Calculations on trigonal CdZnSeTe (P3m1) with DFT-r2SCAN yield a unit cell volume (12 atoms) of 344.7 Å³.
With DFT-r2SCAN, we obtain for cubic NaW₂O₆ (Fm-3m) a unit cell volume (36 atoms) of 450.4 Å³.
Calculations on monoclinic Rb₃NdAc₂Te₆ (C2/m) with r²SCAN+rVV10 yield a unit cell volume (Z = 2) of 998.2 Å³.
Calculations on tetragonal ScAg₂ (I4/mmm) with PET-MAD (a learned potential that was trained on r²SCAN), at its own relaxed structure and not DFT's yield a unit cell volume (6 atoms) of 112.3 Å³ and a volume per atom of 18.72 Å³.
With DFT-r2SCAN, we obtain for half-Heusler ScPdSb a unit cell volume of 255.8 Å³ and a number of formula units Z of 4.
With BEEF-vdW, we obtain for trigonal Zr₂N (P-3m1) a unit cell volume of 49.38 Å³, a number of atoms in the cell of 3 and a volume per atom of 16.46 Å³.
Calculations on CuSO4 (Pnma) with DFT-PBE yield a unit cell volume of 292.6 Å³ and a number of atoms in the cell of 24.
Calculations on hexagonal TaP (tantalum phosphide) (P-62m) with PET-MAD-S 1.6 (machine-learned potential) yield a unit cell volume (6 atoms) of 107.9 Å³.
With PET-OMat-S+D3(BJ) (machine-learned potential), we obtain for wurtzite aluminum arsenide a unit cell volume (4 atoms) of 91.02 Å³.
With SevenNet-l3i5 (machine-learned potential), we obtain for orthorhombic LiMgInO₃ (Imm2) a unit cell volume of 127.2 Å³ and a number of atoms in the cell of 12.
With r²SCAN+rVV10, we obtain for rhombohedral La₂Mg₅Zn₁₂ (R-3m) a unit cell volume (hexagonal axes) of 1021 Å³ and a number of atoms in the cell of 57.
Calculations on monoclinic Cd₃Zn₃S₂Te₄ (Cm) with DFT-PBEsol yield a unit cell volume of 665.1 Å³, a number of atoms in the cell of 24 and a volume per atom of 27.71 Å³.
With AM05, we obtain for RbLi2ScAs2 (P-3m1) a unit cell volume of 133.6 Å³ and a number of atoms in the cell of 6.
Calculations on trigonal Pt₂Ni₃Pb₄ (P3m1) with DFT-r2SCAN yield a unit cell volume of 171.1 Å³, a number of formula units Z of 1 and a volume per atom of 19.01 Å³.
Calculations on Ga6P3AsSb2 (Pm) with SevenNet-0 (machine-learned potential) yield a unit cell volume (12 atoms) of 285.4 Å³.
With DFT-r2SCAN, we obtain for tetragonal MnAg₈ (I4/mmm) (remark: not the ground state) a unit cell volume of 308.9 Å³ and a number of formula units Z of 2.
Calculations on tetragonal FeCo₄Ni₈ (I4/m) with DFT-r2SCAN yield a unit cell volume of 277.7 Å³ and a number of atoms in the cell of 26.
With DFT-PBE, we obtain for orthorhombic ZrCrGe (Pnma) a unit cell volume of 200.9 Å³ and a number of atoms in the cell of 12.
With DFT-PBE, we obtain for orthorhombic Na₂MoO₄ (sodium molybdate) (Cmcm) a unit cell volume of 439.8 Å³ and a number of formula units Z of 4.
Calculations on rhombohedral PbSnO₂ (R3m) with DFT-PBEsol yield a unit cell volume (hexagonal axes, 12 atoms) of 216.4 Å³.
With HSEsol, we obtain for orthorhombic RbLiCu₂Br₄ (I222) a unit cell volume of 459.8 Å³ and a number of formula units Z of 2.
Calculations on triclinic C₆H₈Br₄Hg₂N₂ (P-1) with HSE06+D3(BJ) yield a unit cell volume (Z = 1) of 334.3 Å³.
With r²SCAN+SOC, we obtain for monoclinic Au₄SnSiS₆ (Cm) a unit cell volume of 607.6 Å³ and a number of formula units Z of 2.
With DFT-r2SCAN, we obtain for Ag2BiAsSe4 (Imma) a unit cell volume of 743.3 Å³ and a number of atoms in the cell of 32.
Calculations on CsCl-type CsBr (Pm-3m) with PET-OMat-S (machine-learned potential) yield a unit cell volume (Z = 1) of 84.83 Å³ and a volume per atom of 42.41 Å³.
Calculations on hexagonal Mn₂Cu₃Ge₃ (P6₃/mcm) with DFT-r2SCAN yield a unit cell volume (Z = 2) of 243.2 Å³.
Calculations on tetragonal CaLa₅In₂ (I4/mmm) with DFT-PBEsol yield a unit cell volume of 492.8 Å³ and a number of atoms in the cell of 16.
With DFT-r2SCAN, we obtain for hexagonal V₄InSiC₂ (P-6m2) a unit cell volume of 97.74 Å³ and a number of atoms in the cell of 8.
Calculations on cubic Ba (barium metal) (Im-3m) with DFT-r2SCAN yield a unit cell volume (2 atoms) of 130.7 Å³.
With DFT-PBEsol, we obtain for YSc2Al3N6 (P3m1) a unit cell volume (12 atoms) of 123.0 Å³.
With DFT-r2SCAN, we obtain for Li4Pd2SnSi (P-4m2) a unit cell volume of 114.8 Å³, a number of atoms in the cell of 8 and a volume per atom of 14.35 Å³.
Calculations on cubic Ba₂AcBiO₆ (Fm-3m) with DFT-r2SCAN yield a unit cell volume (40 atoms) of 722.8 Å³.